DFT results

Within r2SCAN, Ba8Pt4Au (Cm) is found to have a convex hull distance ΔE_hull of 73 meV/atom, a cohesive energy per atom of 3.95 eV atom⁻¹, a density of states at the Fermi energy of 0.48 per eV per atom, a Sommerfeld constant without mass enhancement of 14.7 mJ/(mol K²), a mass per unit volume of 5.87 g/cm^3 and a formation enthalpy with spin-orbit coupling of -0.635 eV atom⁻¹.
Within r2SCAN+rVV10, La8PSe4S3 (R-3m) is found to have a convex hull distance ΔE_hull of 0.0 meV/atom, a cohesive energy per atom of 5.90 eV atom⁻¹, a density of states at the Fermi energy of 0.48 per eV per atom, a Sommerfeld constant without mass enhancement of 18.1 mJ/(mol K²) and a mass per unit volume of 5.98 g/cm^3.
Within r2SCAN, jeremejevite Al₆(BO₃)₅F₃ is found to have a Cv (T = 50 K) of 14 J/(mol K), a Cv (T = 100 K) of 90 J/(mol K), a Cv (T = 200 K) of 281 J/(mol K), a Cv (T = 298 K) of 415 J/(mol K), a Cv (T = 600 K) of 600 J/(mol K) and a Cv (T = 1000 K) of 670 J/(mol K).
Within r2SCAN, hexagonal Ti₂TaB₆ (P6/mmm, no. 191) is found to have a convex hull distance ΔE_hull of 0.0 meV/atom, a cohesive energy per atom of 7.06 eV atom⁻¹, a density of states at the Fermi energy of 0.22 per eV per atom, a Sommerfeld constant without mass enhancement of 4.59 mJ/(mol K²), a mass per unit volume of 7.23 g/cm^3 and a formation enthalpy with spin-orbit coupling of -1.005 eV atom⁻¹.
orthorhombic SrLuAgSe₃ (Cmcm, no. 63) was studied in PBEsol, where its softest optical mode frequency at q = 0 (negative if unstable) equals 36.78 1/cm, its mean coefficient of linear thermal expansion at T = 300 K equals 17.37 ppm/°C, its Grüneisen parameter at 300 K equals 1.626, its constant-pressure heat capacity at 300 K equals 148.98 J/(mol K) and its 298.15 K entropy equals 256.56 J/(mol K).
tetragonal La₈Pd₅Pt (I4̄, no. 82) was studied in r2SCAN, where its convex hull distance ΔE_hull equals 28 meV/atom, its cohesive energy per atom equals 4.90 eV atom⁻¹, its density of states at the Fermi energy equals 1.04 per eV per atom, its Sommerfeld constant without mass enhancement equals 34.3 mJ/(mol K²), its mass per unit volume equals 7.87 g/cm^3 and its formation enthalpy with spin-orbit coupling equals -0.774 eV atom⁻¹.
Within r2SCAN+rVV10, Cs2IrI2Cl4 (I4/mmm) is found to have a convex hull distance ΔE_hull of 21 meV/atom, a cohesive energy per atom of 3.24 eV atom⁻¹, a density of states at the Fermi energy of 0.51 per eV per atom, a Sommerfeld constant without mass enhancement of 10.80 mJ/(mol K²), a mass per unit volume of 4.97 g/cm^3 and a formation enthalpy with spin-orbit coupling of -1.338 eV atom⁻¹.
glassy Co₀.₆₆B₀.₂₂Ti₀.₁₂ was studied in r2SCAN (remark: a learned potential made the glass), where its vibrational entropy S_vib at 300 K equals 2.91 k_B per atom and its E_ZPE equals 51.1 meV/atom.
Within r2SCAN, tetragonal La₂Ru₃PtGe₄ (P4̄m2, no. 115) is found to have a convex hull distance ΔE_hull of 21 meV/atom, a cohesive energy per atom of 5.59 eV atom⁻¹, a density of states at the Fermi energy of 0.46 per eV per atom, a Sommerfeld constant without mass enhancement of 10.9 mJ/(mol K²), a mass per unit volume of 9.37 g/cm^3 and a formation enthalpy with spin-orbit coupling of -0.793 eV atom⁻¹.
tetragonal MoFe₂Rh (I4/mmm, no. 139) was studied in PBEsol+DMFT, where its Sommerfeld coefficient γ equals 19.840 mJ/(mol K²).
Within r2SCAN, cubic manganese silicide (MnSi) (Pm3̄m, no. 221) is found to have a mean coefficient of linear thermal expansion at T = 300 K of 10.22 ppm/°C, a Grüneisen parameter at 300 K of 2.271, a constant-pressure heat capacity at 300 K of 45.22 J/(mol K) and a 298.15 K entropy of 44.92 J/(mol K). As measured, MnSi (P213) has a heat capacity of 45.93 J/(mol K) (298.15 K) and a standard entropy of 46.5 J/(mol K) (298 K).
monoclinic Cs₂LuF₅ (C2/m, no. 12) was studied in r2SCAN, where its Cv (T = 50 K) equals 79.2 J/(mol K), its Cv (T = 100 K) equals 128.8 J/(mol K), its Cv (T = 200 K) equals 168.0 J/(mol K), its Cv (T = 298 K) equals 183.2 J/(mol K), its Cv (T = 600 K) equals 195.2 J/(mol K) and its Cv (T = 1000 K) equals 197.6 J/(mol K).
Within r2SCAN, Y2TiTaSi2 (P-4m2) is found to have a convex hull distance ΔE_hull of 19 meV/atom, a cohesive energy per atom of 5.73 eV atom⁻¹, a density of states at the Fermi energy of 0.55 per eV per atom, a Sommerfeld constant without mass enhancement of 7.74 mJ/(mol K²), a mass per unit volume of 6.21 g/cm^3 and a formation enthalpy with spin-orbit coupling of -0.691 eV atom⁻¹.
Within PBEsol, tetragonal HfTiC₂ (P4/mmm, no. 123) is found to have a 298.15 K entropy of 65.20 J/(mol K).
amorphous Sn65In26Al9 oxide was studied in r2SCAN+rVV10 (remark: a learned potential made the glass), where its vibrational entropy S_vib at 300 K equals 2.37 k_B per atom and its E_ZPE equals 68.6 meV/atom.
hexagonal Y₂Fe₁₂As₇ (P6̄, no. 174) was studied in r2SCAN, where its convex hull distance ΔE_hull equals 99 meV/atom, its cohesive energy per atom equals 4.32 eV atom⁻¹, its density of states at the Fermi energy equals 0.52 per eV per atom, its Sommerfeld constant without mass enhancement equals 25.8 mJ/(mol K²) and its mass per unit volume equals 7.29 g/cm^3.
YAgCr2O8 (I-4) was studied in r2SCAN, where its 50 K vibrational entropy equals 20 J/(mol K), its 100 K vibrational entropy equals 71 J/(mol K), its 200 K vibrational entropy equals 172 J/(mol K), its 298 K vibrational entropy equals 253 J/(mol K), its 600 K vibrational entropy equals 427 J/(mol K) and its 1000 K vibrational entropy equals 571 J/(mol K).
Within PBEsol+DMFT, tetragonal Nb₃Al₄ (I4/mmm, no. 139) is found to have a Sommerfeld coefficient γ of 12.201 mJ/(mol K²).
trigonal Rb₃AgPb₂F₉ (P3̄m1, no. 164) was studied in r2SCAN, where its convex hull distance ΔE_hull equals 55 meV/atom, its cohesive energy per atom equals 3.68 eV atom⁻¹, its density of states at the Fermi energy equals 0.16 per eV per atom, its Sommerfeld constant without mass enhancement equals 5.7 mJ/(mol K²), its mass per unit volume equals 5.27 g/cm^3 and its formation enthalpy with spin-orbit coupling equals -2.394 eV atom⁻¹.
Nb4V2Si5 (Ibam) was studied in r2SCAN, where its convex hull distance ΔE_hull equals 0.0 meV/atom, its cohesive energy per atom equals 5.99 eV atom⁻¹, its density of states at the Fermi energy equals 0.56 per eV per atom, its Sommerfeld constant without mass enhancement equals 14.6 mJ/(mol K²) and its mass per unit volume equals 6.35 g/cm^3.
trigonal Fe₇GaAl₄ (P3̄m1, no. 164) was studied in PBEsol+DMFT, where its Sommerfeld coefficient γ equals 80.56 mJ/(mol K²).
ZnMnCr4S8 (F-43m) was studied in r2SCAN, where its 50 K vibrational entropy equals 18 J/(mol K), its 100 K vibrational entropy equals 80 J/(mol K), its 200 K vibrational entropy equals 224 J/(mol K), its 298 K vibrational entropy equals 340 J/(mol K), its 600 K vibrational entropy equals 567 J/(mol K) and its 1000 K vibrational entropy equals 742 J/(mol K).
Within r2SCAN, rhombohedral copper metagermanate (CuGeO₃) (R3̄, no. 148) is found to have a 50 K vibrational entropy of 8.0 J/(mol K), a 100 K vibrational entropy of 27.0 J/(mol K), a 200 K vibrational entropy of 66.0 J/(mol K), a 298 K vibrational entropy of 98.5 J/(mol K), a 600 K vibrational entropy of 170.5 J/(mol K) and a 1000 K vibrational entropy of 230.5 J/(mol K).
tetragonal TbBi₂O₄Br (P4/mmm, no. 123) was studied in r2SCAN, where its Cv (T = 50 K) equals 52.8 J/(mol K), its Cv (T = 100 K) equals 96.8 J/(mol K), its Cv (T = 200 K) equals 148.0 J/(mol K), its Cv (T = 298 K) equals 171.2 J/(mol K), its Cv (T = 600 K) equals 191.2 J/(mol K) and its Cv (T = 1000 K) equals 196.8 J/(mol K).